Simulation summary

| compound | space group | functional | result |
|---|---|---|---|
| Na3Sc2IrO6 | C2/m | r2SCAN | volume of the unit cell 270.5 Å³; number of atoms in the cell 24; volume per atom 11.27 Å³ |
| Rb3AgAu3 | Cmcm | r2SCAN | unit cell volume 887.9 Å³; number of formula units Z 4 |
| HfTiGe | I4/mmm | r2SCAN+SOC | unit-cell volume 211.2 Å³; number of atoms in the cell 12; volume per atom 17.60 Å³ |
| C16H14 | P21 | r2SCAN+rVV10 | volume of the unit cell 538.8 Å³; number of atoms in the cell 60 |
| Ca3Ir2Ga3 | Pnma | r2SCAN | conventional cell volume 695.4 Å³; number of atoms in the cell 32 |
| titania (TiO2) | C2/m | r2SCAN+U | volume of the unit cell 582.2 Å³; number of atoms in the cell 48 |
| Ni4AlAs2 | P42/mnm | r2SCAN | unit cell volume 185.6 Å³; number of formula units Z 2 |
| LaTiAl2O6 | P4/mmm | SevenNet-0 (machine-learned potential) | unit cell volume (10 atoms) 102.4 Å³; volume per atom 10.24 Å³ |